{"compound": "Pt2MgLi2O6", "space_group": "No. 12", "method": "r2SCAN", "E_coh with spin-orbit coupling [eV per atom]": 4.46}
{"compound": "IrRb4O5", "space_group": "No. 79", "method": "r2SCAN", "E_coh with spin-orbit coupling [eV per atom]": 3.66}
{"compound": "K4W2O6S2·3H2O", "space_group": "No. 15", "method": "r2SCAN", "E_coh with spin-orbit coupling [eV per atom]": 4.46}
{"compound": "Os2Mg4NaH13", "space_group": "No. 194", "method": "r2SCAN", "E_coh with spin-orbit coupling [eV per atom]": 3.08}